Crystal	Symmetry	Functional	Result	observed
monoclinic CaMgP2Se6	Pc	a learned potential, quasi-harmonic to first order, at constant pressure, on a structure that the potential relaxed and DFT didn't	C_p at 300 K (MLIP) 231 J/(mol K)	-
tetragonal KLaCo4P4	P4/mmm	PET-OMat, quasi-harmonic to first order, at constant pressure (on a structure that the potential relaxed and DFT didn't)	C_p at 300 K (MLIP) 224 J/(mol K)	-
orthorhombic Ca2Ir3Al9	Cmcm	r²SCAN, quasi-harmonic to first order, at constant pressure, with the electrons' part, if any	C_p(300 K) from r2SCAN 319 J/(mol K)	-
tetragonal YC2	I4/mmm	PBEsol, harmonic	ratio of upper to lower edge frequency of the lowest phonon band gap (PBEsol, 1 if no gap) 1.79; PBEsol zero-point energy 80.7 meV atom⁻¹; vibrational contribution to the entropy at T = 298 K from DFT-PBEsol 59.7 J/(mol K)	standard entropy = 13 cal/(mol K) (298 K)